Computed values

[r²SCAN] niobium gallium carbide (10-11) surface [R3m], Nb-terminated, with C beneath and, on the other side, Nb-terminated, with Ga beneath: mean surface energy = 2.66 J/m², mean tensile surface stress averaged over directions = 1.2 N/m
[r²SCAN] PdSn2 [Fm-3m], uniaxial strain ε = -3% along [001]: density = 8.445 g/cm³, mean distance to the nearest neighbour = 2.801 Å, shortest distance from Sn to its first shell of neighbours = 2.801 Å, longest distance from Sn to its first shell of neighbours = 2.801 Å, mean transverse strain = 1.266 %
[r²SCAN+rVV10] AgIn2AsSe2 [I-4m2]: density = 5.68 g/cm³, energy above competing phases = 15 meV/atom, cohesive energy = 3.26 eV/atom
[PBEsol+DMFT] Sr3Mn2O5 [Cmmm]: largest lasting moment of a d shell in the paramagnet = 4.648 μB, largest instantaneous moment of a d shell = 4.687 μB
[r²SCAN+SOC] BaLaAuTe3 [Pnma]: valence spin splitting = 0.00 meV, valence spin splitting coefficient α = 0.00 eV Å, conduction spin splitting = 0.00 meV, conduction spin splitting coefficient α = 0.00 eV Å
[r²SCAN] Cm [Fm-3m]: permittivity at 633 nm (ε1) = -7.9, permittivity at 633 nm (ε2) = 22
[r²SCAN+U] Na2Cu5Si4O14 [P-1]: largest atomic moment = 0.72 μB, magnetisation = 0.00 T, lead of parallel spins over the best other order = -7 meV per magnetic atom
[r²SCAN with HSE06 band edges] Ba4B2ON4 [Cmce], vacancy on the barium sublattice (V_Ba), frac. coords [0, 0.19, 0.31], Wyckoff symbol 8f: unpaired electrons (charge +4) = 0.00, unpaired electrons (charge +3) = 1, unpaired electrons (charge +1) = 1, unpaired electrons (charge 0) = 0.00, unpaired electrons (charge -2) = 0.00
[PBEsol on HSE06 bands+SOC] SrCu2O2 [I41/amd], conduction-band electrons: highest phonon energy = 80 meV
[r²SCAN] RbInP2O7 [P21/c], (001) surface, ending in half a plane of O over O, from the bulk band edges: surface ionization energy = 7.59 eV
[vdW-DF] SiGe [I-4]: hole mass (harmonic mean over directions) = 0.153 m_e
[SG4] ordered Zn0.25Cd0.75S0.75Se0.25 [P3m1], 1 GPa (remark: without LO-TO splitting): highest zone-center phonon frequency = 310 cm-1
[r²SCAN+rVV10] LaOS (201) (Cmce)/zinc orthostannate (010) (Imma) [spinel (110)]: work of separation = 1.58 J/m², shortest distance across = 1.95 Å, interface dipole = -0.50 eV
[PBEsol+SOC] Fe2AgGa3 [P4/mmm], magnetic moments reversed on every other (110) plane: density of states within about 0.4 eV of the Fermi level = 0.776 states/eV per atom, largest spin moment on one atom = 0.965 μB, largest orbital moment on one atom, in size = 0.042 μB, energy relative to the ferromagnetic start = -5.94 meV per Fe atom
[r²SCAN] AgV2F11 [I4/mcm]: field gradient Vzz (Ag) = 2.63 ×10²¹ V/m², field gradient's asymmetry (Ag) = 0.00, field gradient Vzz (V) = 4.85 ×10²¹ V/m², field gradient's asymmetry (V) = 0.05, quadrupole coupling size (V) = 6.10 MHz, highest NQR line (V) = 1.31 MHz
[r²SCAN] Ag5Zn2 [C2/c]: formation energy = -0.01 eV/atom